Task: estimate the r2SCAN result for YZr2Fe [Immm].
Answer: electric field gradient Vzz at Y 6.12 ×10²¹ V/m², EFG asymmetry (Y) 0.91, electric field gradient Vzz at Zr 7.11 ×10²¹ V/m², EFG asymmetry (Zr) 0.65, absolute value of the nuclear quadrupole coupling constant of zirconium 30.3 MHz and highest zero-field quadrupole resonance frequency of the Zr nuclei 8.49 MHz

Q: What does r2SCAN+U give for KFeCr2O7(O2) [P21/m]?
A: The effective density of states in the valence band at 300 K is 2.9e+20 cm⁻³, the energy separation to the next valence band of the same spin is 0.67 eV and the absolute energy difference between the majority- and minority-spin VBMs is 0.23 eV.

Q: What does r2SCAN give for MgAu4 [I4/m]?
A: The 5d-projected local density of states at the Fermi level per eV per gold atom is 0.066.

Q: What does HSE06 give for Cs2Rb2KCuSb2 [R-3m]?
A: The mean atomic volume is 41.8 Å^3/atom.

Q: What does r2SCAN give for LaAlGe [P63/mmc]?
A: The Al–Ge nearest-neighbor distance is 2.47 angstrom and the La–Al nearest-neighbor distance is 3.34 angstrom.

Q: What does r2SCAN give for NiTi2S4 [Cm]?
A: The reflectivity for light of wavelength 450 nm is 42 %, the reflectivity for light of wavelength 550 nm is 39 %, the reflectivity for light of wavelength 633 nm is 41 % and the reflectivity for light of wavelength 650 nm is 41 %.

Q: What does r2SCAN+rVV10 shifted to the HSE06 gap give for MgGeF4 [C2]?
A: The a-axis refractive index at 589 nm is 1.55, the RI (λ = 589 nm, ⊥ ab plane) is 1.59 and the nb(589 nm) is 1.63.

Task: estimate the r2SCAN+U result for a (01-12)-oriented surface of CrMoF6 [R-3].
Answer: surface ionization potential 7.79 eV